DFT results

InAlAsSb [P21/m]
functional: mBEEF
D(E) averaged from about 0.2 eV below to about 0.2 eV above EF: 0.335 states/eV per atom

zinc metagermanate [Amm2]
functional: r²SCAN
C44: 17.5 GPa
C55: 39.7 GPa
C66: 31.9 GPa

AgHg₂BS₄ [Pmn2₁], F_S, 4b site (0.21, 0.68, 0.58), under growth conditions most favorable to the defect
functional: r²SCAN with HSE06 band edges
charge-state +1 formation energy (EF at the VB maximum): -0.30 eV
charge-state -1 formation energy (EF at the VB maximum): 1.95 eV
charge-state -2 formation energy (EF at the VB maximum): 4.20 eV

V4GaSnN2 [P-6m2]
functional: r²SCAN
formation energy from the elements: -0.76 eV atom⁻¹

Ti₂Pd₅Pt [Pbam]
functional: r²SCAN
absorptive part of the interband relative permittivity at 0.5 eV: 8.3
absorptive part of the interband relative permittivity at 0.75 eV: 16
absorptive part of the interband relative permittivity at 1 eV: 26
absorptive part of the interband relative permittivity at 1.25 eV: 42
absorptive part of the interband relative permittivity at 1.5 eV: 50
absorptive part of the interband relative permittivity at 2 eV: 54

Rb₂K₃NaF₆ [C2/m]
functional: HSE06
calculated direct band gap: 7.96 eV
calculated band gap including spin-orbit coupling: 7.91 eV

Sc₆As₂S [C2/m], (310) surface
functional: r²SCAN
work function φ: 3.37 eV

Au2Te2S [C2/m]
functional: PBEsol
Debye temperature from elastic constants: 103.1 K